hybrid DFT (HSE06) gives C5H6N2NiO6 in P-1 a max abs(m) in Ni atomic spheres of 1.72 μ_B.

hybrid DFT (HSE06) gives Ce4U2O11 in C2 a max abs(m) in U atomic spheres of 1.64 μ_B and a max abs(m) in Ce atomic spheres of 0.64 μ_B.

hybrid DFT (HSE06) predicts that Rb4Cu3Br10 in I4/mmm has a max abs(m) in Cu atomic spheres of 0.38 μ_B and a max abs(m) in Br atomic spheres of 0.11 μ_B.

hybrid DFT (HSE06) predicts that Ni3Fe4(PO4)6 in P-1 has a max abs(m) in Fe atomic spheres of 4.00 μ_B, a max abs(m) in Ni atomic spheres of 1.76 μ_B and a max abs(m) in O atomic spheres of 0.12 μ_B.

hybrid DFT (HSE06) gives CuZnBr4 in I-4 a max abs(m) in Cu atomic spheres of 0.59 μ_B.

hybrid DFT (HSE06) gives BaCdNiF6 in P-31c a max abs(m) in Ni atomic spheres of 1.76 μ_B.

hybrid DFT (HSE06) gives Ag3GeF8 in C222 a max abs(m) in Ag atomic spheres of 0.25 μ_B and a max abs(m) in F atomic spheres of 0.14 μ_B.

hybrid DFT (HSE06) predicts that MnI2F in P-1 has a max abs(m) in Mn atomic spheres of 3.99 μ_B.